{"compound": "NbRu₄Al₃", "space_group": "I4/mmm, #139", "method": "r²SCAN", "energy of formation [eV/atom]": -0.73}
{"compound": "BaPdO₃", "space_group": "P6₃cm, #185", "method": "r²SCAN", "isochoric specific heat at 298 K [J/(g K)]": 0.338}
{"compound": "Ca₄As₂S", "space_group": "I4̄2d, #122", "method": "r²SCAN", "mean Bader basin volume (Ca) [Å³]": 14.4, "mean Bader basin volume (As) [Å³]": 40.0, "mean Bader basin volume (S) [Å³]": 34.3}
{"compound": "MgPd₂F₈", "space_group": "C2/m, #12", "method": "HSE", "electronic permittivity": 3.18, "refractive index": 1.78, "birefringence": 0.279, "reflectance below the gap": 0.079, "electronic polarisability [Å³ per formula unit]": 13.6}